Computed values

formula; space group; case; theory; remark; result; experiment
IrSbS4; C2/m, monoclinic; -; r²SCAN+rVV10; -; "K/G 1.42; longitudinal sound velocity 3.83 km/s; transverse sound velocity 2.31 km/s; average elastic wave velocity vm 2.55 km/s; T_Debye 276 K; glass limit of κ_lat 0.62 W/(m K)"; -
PaGeV2O8; Cmm2; -; hybrid DFT (HSE06); -; maximum absolute site-projected moment within V spheres 1.48 μ_B; -
CaGa4Al2; Cmcm; -; DFT (r2SCAN); -; "Al NQCC (absolute value) 9.46 MHz; highest-frequency Al NQR line 2.61 MHz"; -
NpScAgSe4; Imma, orthorhombic; -; r²SCAN+rVV10; -; formation enthalpy -1.41 eV per atom; -
tantalum(IV) selenide; R-3m, rhombohedral; -; r²SCAN+rVV10; -; "Vzz(Ta) -17.8 ×10²¹ V/m²; tantalum electric field gradient (EFG) asymmetry parameter 0.00; Ta NQCC (absolute value) 1365 MHz; highest-frequency Ta NQR line 292 MHz"; -
Be2ZnNa2O4; C2/m, monoclinic; -; r²SCAN + SOC; -; "SOC-induced valence-band spin splitting 0.00 meV; linear spin-splitting coefficient for holes 0.00 eV Å; CB spin splitting 0.00 meV; linear spin-splitting coefficient of the conduction band 0.00 eV Å"; -
MgCu2-type NdPt2 (100) grown on cubic CaO (100); -; -; r²SCAN+rVV10; -; "shortest film–substrate distance 2.35 Å; interface dipole barrier 2.59 eV"; -
CSe2; R-3c; -; r²SCAN+D3(BJ); -; volume 29.5 Å^3/atom; -
antifluorite dimagnesium plumbide; -; -; DFT-PBEsol; -; formation enthalpy -0.11 eV per atom; formation enthalpy -12.6 kcal/mol
C5H9NO6S; P-1, triclinic; -; hybrid DFT (HSE06); -; calculated Eg 4.45 eV; -
Zr3VCN; Imm2; -; DFT-PBEsol; -; θD from the mean sound velocity 514.8 K; -
FeGd6Cl10; P-1, triclinic; -; r²SCAN+rVV10; -; "formation energy relative to the convex hull 3 meV per atom; atomisation energy per atom 4.72 eV per atom; D_calc 4.83 g/cm3"; -
germanium(IV) sulfide; P4_2/nmc, tetragonal; Ni-for-Ge substitution, in the growth environment that most promotes this defect; r²SCAN+rVV10 with HSE06 band edges; further charges may be stable; "energy of formation for net charge 0 with the electron chemical potential at the VBM 1.84 eV; energy of formation for net charge -1 with the electron chemical potential at the VBM 2.88 eV; energy of formation for net charge -2 with the electron chemical potential at the VBM 4.66 eV; energy of formation for net charge -3 with the electron chemical potential at the VBM 7.75 eV"; -
Ba8Mg2In; C2/m; -; DFT (r2SCAN); -; "nearest-neighbour bond length d(Ba–In) 3.61 Å; nearest-neighbour bond length d(Ba–Mg) 3.70 Å"; -
NaCoInF6; P-31c; -; r²SCAN+U; -; magnetic moment at the Co site 2.65 μ_B; -
InMn6Mo2WTi2; Immm, orthorhombic; double counting: fixed, bands: pbesol, kelvin: 600; PBEsol+DMFT at 600 K with a fixed double counting; -; magnetic-ion character at the poorer band edge in DMFT, set to 0 if gapless or if a wide band determines the gap 0.00 %; -
ReNbSi; P-62m, hexagonal; -; DFT (r2SCAN); -; calculated band gap with SOC 0.00 eV; ReNbSi (phase not stated): band gap 0 eV (a metal, no gap)
PdRhO2; R-3m; (10-11) surface, ending in half a plane of Pd over O; DFT (r2SCAN); -; work function Φ 5.63 eV; -
Cd3S2Se; R3m, rhombohedral; -; hybrid DFT (HSE06); -; formation enthalpy -0.77 eV per atom; -
MgLa2P2; P4/mbm, tetragonal; -; DFT (r2SCAN); -; "colour parameter L* 71; redness (a*) 3; CIELAB yellow-blue coordinate b* 7; C* value in CIELAB color space 8"; -
CeRu2P2; I4/mmm; -; OFR2; -; density of electronic states g(E) within roughly 0.2 eV on either side of the Fermi level 0.893 states/eV per atom; -
strontium orthogermanate; Pna2_1, orthorhombic; N-for-O substitution, 4a site at (0.25, 0.51, 0.36); r²SCAN with HSE06 band edges; -; "number of unpaired electrons per defect of charge +3 2; number of unpaired electrons per defect of charge +2 1; number of unpaired electrons per defect of charge +1 0.00; number of unpaired electrons per defect of charge 0 1; number of unpaired electrons per defect of charge -1 0.00"; -
Sn3ZnIr2Ba2; Cm, monoclinic; -; DFT (r2SCAN); -; "ε2^inter(3 eV) 9.8; ε2^inter(5 eV) 6.6"; -
C36H30Cl4O2P2Ti; P-1, triclinic; -; hybrid DFT (HSE06); -; "calculated direct gap Eg^dir 3.63 eV; calculated band gap with SOC 3.63 eV"; -